Sc-Au-Zn compound Sc₃Au₄Zn (P4/mmm, tetragonal) | r2SCAN meta-GGA | electronic density of states N(EF) with SO coupling: 0.47 per eV per atom
BaCaZnSe₃ (barium calcium zinc selenide) (Cmcm, orthorhombic) | r2SCAN and r2SCAN+rVV10 | εs: 12.1
SnGe6Si (P3m1), at 0.5 GPa | N12 | lowest zone-center optical phonon frequency (negative if imaginary): 43.63 cm^-1
Pd₅B₂ (100) [C2/c]/BAs (110) [F-43m] stack | r2SCAN+rVV10 with HSE06 band edges (remark: this method failed a lab check: a barrier's change between two metals on one substrate) | Schottky barrier height for electrons: 1.43 eV | Schottky barrier height for holes: 0.329 eV
Mn₂TiSe₆ (manganese titanium selenide) (C2/m, monoclinic) | r2SCAN+rVV10 | magnitude of CQ(Ti): 11.0 MHz | highest Ti NQR frequency: 2.36 MHz
Li5TlO4 (P42/nmc) | r2SCAN meta-GGA | in-plane electron effective mass m*ab: 0.56 m_e | electron effective mass along the c axis: 0.57 m_e
Hf3BN2 (Immm), -0.75% biaxial strain in the (001) plane | HSE03 | calculated VBM–CBM gap: 0.00 eV
AgCuCdSiSe4 (I-4), on the lattice of AgCuZnSiSe4 | r2SCAN meta-GGA (remark: without LO-TO splitting) | ω_max(Γ): 436 cm^-1
α-quartz SiO2 (P3221), Hf on Si's site next to S on O's site | r2SCAN meta-GGA (remark: some electrons of Hf_Si–S_O(-2) may be the host's own; the host may rearrange around Hf_Si–S_O(-2)) | metastable (1−/2−) double acceptor level above the valence band: 6.13 eV
Rb2SmAcTe4 (P2/m) | r2SCAN+rVV10 | dNN(Sm–Te): 3.17 Å | dNN(Ac–Te): 3.31 Å | dNN(Rb–Te): 3.60 Å
LaPd₃Ge (lanthanum palladium germanide) (Cmcm, orthorhombic) | r2SCAN meta-GGA | ωp: 3.59 eV | rms band velocity at the Fermi level: 4.15 ×10⁵ m/s | ρλ: 17.2 ×10⁻¹⁶ Ω m² | minimum plasma frequency: 2.90 eV | maximum plasma energy ħω_p: 4.44 eV | resistivity scaling figure of merit ρλ for the best axis: 12.5 ×10⁻¹⁶ Ω m²
Hf4GaSi (P4/mcc) | r2SCAN meta-GGA | volume per atom: 19.1 Å³ per atom